First-principles data

Q: What does r2SCAN give for BaPt2GeSb [P21/m, #11]?
A: The modulus of the germanium nuclear quadrupole coupling e²Qq/h is 33.9 MHz, the highest Ge NQR frequency is 5.62 MHz, the V_zz(Sb) is 8.77 ×10²¹ V/m², the EFG asymmetry (Sb) is 0.20, the modulus of the antimony nuclear quadrupole coupling e²Qq/h is 115 MHz and the highest Sb NQR frequency is 34.3 MHz.

Q: What does r2SCAN give for FeCo4Ir [P4/mmm, #123]?
A: The colour parameter L* is 77, the CIELAB a* is 6, the CIELAB b* is -2 and the C* is 6.

Task: estimate the revTPSS result for β-CdTeO3 [Pnma].
Answer: calculated bandgap 2.68 eV
As measured, CdTeO3 (phase not stated) has a band gap of 3.9 eV (direct).

Q: What does HSE06 give for ScInN [R-3m, #166]?
A: The volume is 19.9 Å^3/atom.

Q: What does r2SCAN give for CrNiB3 [Cmcm, #63]?
A: The mean Bader charge on chromium atoms is 1.14 e, the mean Bader charge on nickel atoms is 0.26 e and the mean Bader charge on boron atoms is -0.47 e.

Task: estimate the r²SCAN+rVV10 result for amorphous 49.3In2O3-50.7SnO2 (mol%) (remark: a learned potential made the glass).
Answer: optical relative permittivity ε_opt 4.39 and static dielectric constant (electronic + ionic) 16.1

Task: estimate the r²SCAN+rVV10 result for C14H11NO [P21, #4].
Answer: electron occupation of the 2p subshell per carbon atom 2.8, centroid of the occupied C 2p PDOS (E_VBM = 0) -4.77 eV, electron occupation of the 1s subshell per hydrogen atom 0.7, centroid of the occupied H 1s PDOS (E_VBM = 0) -5.90 eV, electron occupation of the 2p subshell per oxygen atom 4.7 and centroid of the occupied O 2p PDOS (E_VBM = 0) -4.87 eV

Q: What does r²SCAN+U give for BaCo(PO4)2 [R-3, #148]?
A: The m_e* (∥ ab) is 11 m0.